Within r2SCAN+U+rVV10, CrPbKCl₆ [P312] is found to have a principal component of the electric field gradient at the potassium site of -0.27 ×10²¹ V/m², an EFG asymmetry parameter η at the K site of 0.00, a K quadrupolar coupling constant CQ (absolute value) of 0.390 MHz, a max. NQR freq. (K) of 0.195 MHz, a principal component of the electric field gradient at the lead site of 10.9 ×10²¹ V/m² and an EFG asymmetry parameter η at the Pb site of 0.01.
La₂C₂Se [C2/c] was studied in r²SCAN, where its principal component of the electric field gradient at the selenium site equals -1.20 ×10²¹ V/m² and its EFG asymmetry parameter η at the Se site equals 0.39.
SnAg₃Ba₃ [C2/m] was studied in r²SCAN, where its principal component of the electric field gradient at the tin site equals 8.81 ×10²¹ V/m² and its EFG asymmetry parameter η at the Sn site equals 0.80.
C₁₆H₁₃BrN₄O₄S [P-1] was studied in r2SCAN+rVV10, where its principal component of the electric field gradient at the sulfur site equals 4.95 ×10²¹ V/m², its EFG asymmetry parameter η at the S site equals 0.26, its S quadrupolar coupling constant CQ (absolute value) equals 8.31 MHz, its max. NQR freq. (S) equals 4.20 MHz, its principal component of the electric field gradient at the bromine site equals 74.4 ×10²¹ V/m² and its EFG asymmetry parameter η at the Br site equals 0.05.
Within r²SCAN, Pt₅CaAs₂ [Immm] is found to have a principal component of the electric field gradient at the calcium site of 2.30 ×10²¹ V/m², an EFG asymmetry parameter η at the Ca site of 0.38, a Ca quadrupolar coupling constant CQ (absolute value) of 2.27 MHz, a max. NQR freq. (Ca) of 0.478 MHz, a principal component of the electric field gradient at the arsenic site of 10.9 ×10²¹ V/m² and an EFG asymmetry parameter η at the As site of 0.12.
Within r²SCAN, Nb2FeB2 [Cmmm] is found to have a principal component of the electric field gradient at the boron site of -0.13 ×10²¹ V/m², an EFG asymmetry parameter η at the B site of 0.25, a B quadrupolar coupling constant CQ (absolute value) of 0.126 MHz and a max. NQR freq. (B) of 0.064 MHz.
Within r²SCAN, GdTeO₃F [P2₁/m] is found to have a principal component of the electric field gradient at the fluorine site of 3.13 ×10²¹ V/m² and an EFG asymmetry parameter η at the F site of 0.41.
Within r²SCAN, CoY₂P [Amm2] is found to have a principal component of the electric field gradient at the cobalt site of 3.09 ×10²¹ V/m², an EFG asymmetry parameter η at the Co site of 0.86, a Co quadrupolar coupling constant CQ (absolute value) of 31.4 MHz, a max. NQR freq. (Co) of 6.19 MHz, a principal component of the electric field gradient at the phosphorus site of -2.44 ×10²¹ V/m² and an EFG asymmetry parameter η at the P site of 0.09.